Computed values

trigonal YFeIrO6 (P-31c, #163)
functional: r2SCAN+U
magnetic moment: 0.2 Bohr magnetons per atom

Fe3Pt2Ni (P4/mmm), (110) surface, 3.7 Å film
functional: GGA-PBEsol
magnetic moment: 1.8 Bohr magnetons per atom